Within DFT-r2SCAN, Mn8Al7As (Fd-3m) (far pair) is found to have a shortest As–As distance of 5.268 Å.